Computed values

compound & symmetry & theory & result \\
\hline
Pnma Ni3B(010) on R-3m Bi2Te2Se(0001) & - & r2SCAN+rVV10 & minimum interfacial distance 2.44 angstrom \\
Sr4SnS5 & I4 & r2SCAN+rVV10 & elastic stiffness C11 113 GPa; elastic stiffness C12 27.9 GPa; elastic stiffness C13 16.9 GPa; elastic stiffness C33 117 GPa; elastic stiffness C44 21.2 GPa; elastic stiffness C66 33.8 GPa \\